Simulation summary

Within DFT-PBEsol, Hf1 O6 Pb1 Sr1 Ti1 (Pmmm, #47) is found to have a unit cell volume (10 atoms) of 128.7 Å³. Within DFT-PBEsol, Hf2TiN3 (Immm) is found to have a unit cell volume of 129.0 Å³ and a number of atoms in the cell of 12. Ca1 N6 Y3 Zr2 (C2/m, #12) was studied in DFT-PBEsol, where its volume of the unit cell (24 atoms) equals 319.2 Å³. Within MS1, Cu1 Mg1 Pd2 (P4/mmm, #123) is found to have a volume of the unit cell (4 atoms) of 56.27 Å³ and a volume per atom of 14.07 Å³. Within rigid-ion Morse (force field), NiAs-type BaO (P6_3/mmc, #194) is found to have a unit cell volume of 83.55 Å³ and a number of atoms in the cell of 4. Pb5 Si1 Sn2 (P3m1, #156) was studied in DFT-PBEsol, where its unit cell volume equals 291.9 Å³ and its number of atoms in the cell equals 8. N1 Nb1 O2 Sr1 (Ima2, #46) was studied in DFT-PBEsol, where its unit cell volume (20 atoms) equals 263.4 Å³ and its volume per atom equals 13.17 Å³. Ge1 Ni1 V1 (Pnma, #62) was studied in DFT-PBEsol, where its volume of the unit cell equals 151.4 Å³, its number of atoms in the cell equals 12 and its volume per atom equals 12.62 Å³. Within hybrid DFT (HSE06), Al1 Ga2 In1 O6 (Cm, #8) is found to have a unit cell volume of 221.0 Å³, a number of atoms in the cell of 20 and a volume per atom of 11.05 Å³. MnS (I-4m2) was studied in AM05, where its cell volume V (4 atoms) equals 78.11 Å³. Within rev-vdW-DF2, Ba1 Ge1 Mg1 (P4/nmm, #129) is found to have a volume of the unit cell of 169.9 Å³, a number of formula units Z of 2 and a volume per atom of 28.31 Å³. Within DFT-PBEsol, NbMoN3 (Cmcm) is found to have a unit-cell volume (20 atoms) of 211.4 Å³ and a volume per atom of 10.57 Å³.